Simulation summary

K2Zr(IO3)6 (R-3), holes
functional: r2SCAN+SOC
thermopower at 900 K for a doping level of 1e+18 cm⁻³: 768 μV K⁻¹
thermopower at 900 K for a doping level of 1e+19 cm⁻³: 570 μV K⁻¹
thermopower at 900 K for a doping level of 1e+20 cm⁻³: 372 μV K⁻¹
thermopower at 900 K for a doping level of 1e+21 cm⁻³: 177 μV K⁻¹

Y2Se2S (No. 63), holes in the valence band
functional: r2SCAN+SOC
remark: The undoped crystal's own electrons and holes change the coefficient by 10 μV/K or more up to 10¹⁸ per cm³ at 900 K, and the second set's often at heavier doping and lower temperature too. Those values hang on the gap, and on giving electrons and holes the same relaxation time. r2SCAN usually makes a gap too narrow. HSE06 gives these bands a gap of 1.27 eV
thermopower at 900 K for a doping level of 1e+18 cm⁻³: 506 μV K⁻¹
thermopower at 900 K for a doping level of 1e+19 cm⁻³: 396 μV K⁻¹
thermopower at 900 K for a doping level of 1e+20 cm⁻³: 211 μV K⁻¹
thermopower at 900 K for a doping level of 1e+21 cm⁻³: 86 μV K⁻¹